Simulation summary

Ag1 O3 Se1 (C2/m) by r2SCAN+rVV10 (remark: has imaginary modes) => lowest phonon frequency ω_min (imaginary shown as negative) -43 cm-1, phonon cut-off frequency ν_max 812 cm-1, highest zone-centre LO frequency 808 cm-1
Cu3 O12 Sn4 (Im-3) by DFT (r2SCAN) (remark: has imaginary modes) => lowest phonon frequency ω_min (imaginary shown as negative) -80 cm-1
MgCoF5 (C2/c) by r2SCAN+U (remark: has imaginary modes) => lowest phonon frequency ω_min (imaginary shown as negative) -73 cm-1, phonon cut-off frequency ν_max 719 cm-1, highest zone-centre LO frequency 719 cm-1
Ba3 F10 Th1 (Cmcm) by DFT (r2SCAN) (remark: has imaginary modes) => lowest phonon frequency ω_min (imaginary shown as negative) -58 cm-1, phonon cut-off frequency ν_max 524 cm-1, highest zone-centre LO frequency 524 cm-1